DFT results

According to PBE+D3(BJ), In4Se3S (P3m1) has a cell volume V of 226.0 Å³ and a number of atoms in the cell of 8. At the GGA-PBEsol level, Ca$_{3}$Au$_{2}$Cd$_{2}$Sb$_{4}$ (P$\bar{3}$m1) shows a unit cell volume (Z = 1) of 287.4 Å³ and a volume per atom of 26.13 Å³. At the GGA-PBE level, AuGaS$_{2}$ (C222) shows a unit cell volume (24 atoms) of 524.2 Å³. According to TM, Sr$_{3}$Sc$_{4}$O$_{9}$ (R$\bar{3}$m) has a unit cell volume (hexagonal axes) of 668.8 Å³ and a number of formula units Z of 3.